First-principles data

| Formula | Space group | System | Theory | Remark | Net moment [μB/atom] |
|---|---|---|---|---|---|
| orthorhombic Al1 Ge1 N3 Zn1 | C222, #21 | - | DFT-r2SCAN | - | 0.00 |
| rhombohedral Bi2 Ge1 Se4 | R-3m, #166 | - | r2SCAN+D4 | - | 0.00 |
| orthorhombic Cd1 O10 V4 | Amm2, #38 | uniaxial [001] strain of +1.5% | DFT-HSE06 | - | 0.13 |
| monoclinic Mn2 Pa1 Se6 | C2/m, #12 | - | r2SCAN+rVV10 | - | 0.78 |
| monoclinic La2 Pd2 S5 | C2/m, #12 | - | r2SCAN+rVV10 | - | 0.00 |
| orthorhombic Cu1 F6 K1 Rh1 | Imma, #74 | - | r2SCAN+U | - | 0.00 |
| MgMnRu2 | P4/mmm | - | DFT-r2SCAN | - | 0.00 |
| K2RuSnH6 | Fm-3m | - | DFT-r2SCAN | - | 0.00 |
| tetragonal Cr2 Rh3 Zn1 | P4/mmm, #123 | (1 1 0) surface, 6.3 Å thick | DFT-HSE06 | - | 1.08 |
| tetragonal Li1 Mg2 Ni1 | P4/mmm, #123 | lattice fixed to that of Mg2PdNi | WC | - | 0.00 |
| orthorhombic Rb2CrCl5·H2O | Pnma, #62 | - | r2SCAN+U | - | 0.00 |
| Ho5YN4 | P-3m1 | - | DFT-r2SCAN | 4f moments left out; the magnetic order is undecided | 0.11 |